Calculated properties

Compound; Space group; Functional; Remark; Result
HfTi2O6; C2, #5; PET-OMat-S (machine-learned potential); -; unit cell volume (18 atoms) 385.9 Å³
Ta2Al; P63/mmc, #194; DFT (LDA); -; unit cell volume (6 atoms) 98.64 Å³
HfRh2Zn; P4/mmm, #123; r2SCAN+SOC; -; "unit cell volume 59.99 Å³; number of formula units Z 1"
La12Co5Ir; C2/m, #12; r2SCAN+rVV10; -; unit cell volume (36 atoms) 1092 Å³
YGe2; P6/mmm, #191; MS2; -; unit cell volume (3 atoms) 63.57 Å³
Zr21S8; I4/m, #87; DFT-r2SCAN; -; "unit cell volume 1126 Å³; number of atoms in the cell 58"
AcPt2Tl; Pmma, #51; DFT-r2SCAN; -; "unit cell volume 192.9 Å³; number of formula units Z 2; volume per atom 24.11 Å³"
Cd2B; P-3m1, #164; PET-OMat-S (machine-learned potential); -; "unit cell volume 100.2 Å³; number of atoms in the cell 6; volume per atom 16.70 Å³"
ZnTiO3; Pna21, #33; rigid-ion Morse (force field); doubtful; "unit cell volume 199.9 Å³; number of atoms in the cell 20"
ordered SrZr0.5Ti0.5O3; I4/m, #87; r2SCAN+rVV10; -; unit cell volume (20 atoms) 255.9 Å³
TiWC2; R-3m; DFT-r2SCAN; -; "unit cell volume (hexagonal axes) 122.2 Å³; number of formula units Z 3"
CaZnSn; F-43m, #216; DFT-r2SCAN; -; "unit cell volume 295.7 Å³; number of atoms in the cell 12"
BaCuP; P63/mmc; DFT-r2SCAN; -; "unit cell volume 140.0 Å³; number of atoms in the cell 6"
SrInP; P3m1, #156; r2SCAN+rVV10; -; "unit cell volume (3 atoms) 84.27 Å³; volume per atom 28.09 Å³"
ordered Sc0.25In0.5Al0.25N; I-4, #82; DFT-r2SCAN; -; "unit cell volume (16 atoms) 221.9 Å³; volume per atom 13.87 Å³"
Pd5Zn6; Immm, #71; DFT-r2SCAN; -; "unit cell volume (22 atoms) 323.0 Å³; volume per atom 14.68 Å³"
LiAgO2; P21/c, #14; DFT-r2SCAN; -; unit cell volume (8 atoms) 90.00 Å³
hexagonal ZnTe; P63mc, #186; PET-OMAD-S (machine-learned potential); -; unit cell volume (Z = 2) 112.1 Å³
CuSe3Br; Pmna; vdW-DF3-opt2; -; "unit cell volume 492.6 Å³; number of formula units Z 4"
Cs2MnBr5; P4/mmm, #123; r2SCAN+U; -; unit cell volume (Z = 1) 311.4 Å³
CdPb3SeTe3; R3m, #160; SevenNet-l3i5 (machine-learned potential); -; "unit cell volume (hexagonal axes) 775.4 Å³; number of formula units Z 3"
Ca6CoNiMn2O12; R32, #155; PET-OMat-S+D3(BJ) (machine-learned potential); not the ground state; "unit cell volume (hexagonal axes, Z = 3) 762.4 Å³; volume per atom 11.55 Å³"
MgAu3Zn4; C2/m, #12; DFT-r2SCAN; -; "unit cell volume (16 atoms) 251.7 Å³; volume per atom 15.73 Å³"
Na2O; P-3m1; r2SCAN+rVV10; -; "unit cell volume 51.36 Å³; number of formula units Z 1"